DFT results

Formula & Symmetry & Functional & Result \\
\hline
trigonal Cs$_2$RbSn$_3$I$_9$ & P$\bar{3}$m1 & DFT (r2SCAN) & volume of the conventional unit cell 720.7 Å³; number of formula units Z 1; volume per atom 48.05 Å³ \\
rhombohedral CaFeTi(PO$_4$)$_3$ & R3c & r2SCAN+U & volume of the conventional unit cell (hexagonal axes) 1385 Å³; number of formula units Z 6; volume per atom 12.82 Å³ \\
zinc-blende GaP & F$\bar{4}$3m & DFT-LDA & volume of the conventional unit cell 157.7 Å³; number of formula units Z 4; volume per atom 19.71 Å³ \\
tetragonal Zr$_4$Ni$_4$AlGaSb$_2$ & I$\bar{4}$ & DFT (PBEsol) & volume of the conventional unit cell 425.6 Å³; number of formula units Z 2; volume per atom 17.73 Å³ \\
beta-Y2Si2O7 & C2/m & DFT (r2SCAN) & volume of the conventional unit cell 286.7 Å³; number of formula units Z 2 \\
GdIn3 & Pm-3m & DFT (r2SCAN) & volume of the conventional unit cell 99.36 Å³; number of formula units Z 1 \\
orthorhombic Sr$_2$PdZn & Amm2 & DFT (r2SCAN) & volume of the conventional unit cell 235.0 Å³; number of formula units Z 2; volume per atom 29.38 Å³ \\
monoclinic TlCu$_2$O$_2$(SeO$_4$)$_2$ & C2/m & DFT (r2SCAN) & volume of the conventional unit cell 448.2 Å³; number of formula units Z 2 \\
Cd2Ti4N3 & R-3m & DFT (r2SCAN) & volume of the conventional unit cell (hexagonal axes, 27 atoms) 342.9 Å³ \\
rhombohedral PtFeO$_2$ & R$\bar{3}$m & DFT (r2SCAN) & volume of the conventional unit cell (hexagonal axes, Z = 3) 137.4 Å³ \\
TaVO5 & P21/c & r2SCAN+U+rVV10 & volume of the conventional unit cell 307.7 Å³; number of formula units Z 4; volume per atom 10.99 Å³ \\
PdIr3Si4 & Pm & MACE-MPA-0 (machine-learned potential) & volume of the conventional unit cell 116.9 Å³; number of formula units Z 1 \\
tetragonal VNi & P4/mmm & DFT (PBEsol) & volume of the conventional unit cell (Z = 1) 22.99 Å³ \\
La2FeO4 & Fmmm & CHGNet 0.3.0 (machine-learned potential) & volume of the conventional unit cell (28 atoms) 399.8 Å³; volume per atom 14.28 Å³ \\
orthorhombic Ag$_3$As & Imm2 & r2SCAN+rVV10 & volume of the conventional unit cell (8 atoms) 140.0 Å³ \\
Ru3Pt & Imm2 & DFT (PBEsol) & volume of the conventional unit cell 109.9 Å³; number of atoms in the cell 8 \\
ZrTiGe2 & Pmma & DFT (PBE) & volume of the conventional unit cell (8 atoms) 143.2 Å³; volume per atom 17.90 Å³ \\
cubic Hf$_3$TaCN$_3$ & Pm$\bar{3}$m & DFT (PBEsol) & volume of the conventional unit cell 90.71 Å³; number of formula units Z 1; volume per atom 11.34 Å³ \\
triclinic AgZnVSO$_3$ & P1 & hybrid DFT (HSE06) & volume of the conventional unit cell (7 atoms) 123.7 Å³ \\
rhombohedral Ti$_2$Si$_3$C$_5$ & R3m & DFT (PBEsol) & volume of the conventional unit cell (hexagonal axes) 339.4 Å³; number of formula units Z 3; volume per atom 11.31 Å³ \\
orthorhombic IrPtNi$_4$Si$_6$ & Pmm2 & DFT (PBEsol) & volume of the conventional unit cell (12 atoms) 147.7 Å³ \\
tetragonal Li$_2$Pd$_2$H$_3$ & P4/mmm & DFT (PBEsol) & volume of the conventional unit cell (Z = 1) 60.41 Å³; volume per atom 8.630 Å³ \\
tetragonal MgAuGa & I$\bar{4}$m2 & PET-MAD-S 1.6 (machine-learned potential) & volume of the conventional unit cell 126.2 Å³; number of atoms in the cell 6 \\
monoclinic InSiSe$_3$ & C2/m & r2SCAN+rVV10 & volume of the conventional unit cell (Z = 4) 502.4 Å³; volume per atom 25.12 Å³ \\